DFT results

r2SCAN+rVV10 gives the YCuO2(11-22)/BaZrO3(100) interface a work of separation of 1.94 J/m², a shortest distance across of 2.05 Å and an interface dipole of 0.03 eV.
r2SCAN+rVV10 gives P63/mcm Ti5Si3(10-10) on P-1 HfZrO4(001) [baddeleyite (001)] (remark: this method failed a lab check: work of separation) a work of separation of 2.49 J/m².
r2SCAN+rVV10 predicts that P63/mmc SrAgP(10-12) on I-42d CdGeAs2(110) has a work of separation of 1.27 J/m², a shortest distance across of 2.38 Å and an interface dipole of -1.64 eV.
r2SCAN+rVV10 gives the Al(111)/BiSe2(100) interface (remark: this method failed a lab check: work of separation) a work of separation of 1.05 J/m².
r2SCAN+rVV10 gives the CaF2(111)/Cu2MgSiSe4(010) interface a work of separation of 0.357 J/m², a shortest distance across of 2.27 Å and an interface dipole of -0.506 eV.
r2SCAN+rVV10 gives the Cu(111)/Ca3GeO(100) interface, lattice match 2 (remark: this method failed a lab check: work of separation) a work of separation of 1.33 J/m².
r2SCAN+rVV10 gives the Ga2AsP(100) [zincblende (110)]/CuInSe2(110) interface a work of separation of 1.46 J/m², a shortest distance across of 2.23 Å and an interface dipole of 0.01 eV.
r2SCAN+rVV10 gives Cu(111) on BaO-ended BaZrO3(001) (cubic perovskite structure) (remark: this method failed a lab check: a work of adhesion's change between two substrates) a work of separation of 0.840 J/m², a work of adhesion (at most twice the metal's surface energy) of 0.842 J/m² and a contact angle of 123 degrees.
r2SCAN+rVV10 gives R-3m Ba3P2O8(0001) on Pm-3m BaSnO3(100) a work of separation of 0.734 J/m², a shortest distance across of 2.15 Å and an interface dipole of -1.72 eV.
r2SCAN+rVV10 predicts that the Mg(10-10)/PtGe2(101) interface, lattice match 2 has a work of separation of 2.17 J/m², a shortest distance across of 2.55 Å and a contact potential of -1.03 eV.
r2SCAN+rVV10 gives the CoB(210)/Bi2GeO5(100) interface (remark: this method failed a lab check: work of separation) a work of separation of 1.67 J/m².
r2SCAN+rVV10 predicts that RuAl(110) on Al2O3(100) (β-gallia structure) (remark: this method failed a lab check: a work of adhesion's change between two substrates) has a work of separation of 0.640 J/m², a work of adhesion (at most twice the metal's surface energy) of 0.636 J/m² and a contact angle of 140 degrees.
r2SCAN+rVV10 gives the HfMo2(110)/Cu(110) interface, lattice match 3 a work of separation of 3.84 J/m², a shortest distance across of 2.48 Å and a contact potential of -0.449 eV.
r2SCAN+rVV10 predicts that C2/c Y2SiO5(11-1) on Pna21 CdP2(010) has a work of separation of 0.798 J/m², a shortest distance across of 2.10 Å and an interface dipole of -0.467 eV.
r2SCAN+rVV10 gives the HfSe2(0001)/Al2TiO5(010) interface, lattice match 3 a work of separation of 0.315 J/m², a shortest distance across of 3.00 Å and an interface dipole of -0.155 eV.
r2SCAN+rVV10 predicts that the Rb2PtS2(001)/NaCl(100) interface has a work of separation of 0.264 J/m², a shortest distance across of 2.86 Å and an interface dipole of -1.26 eV.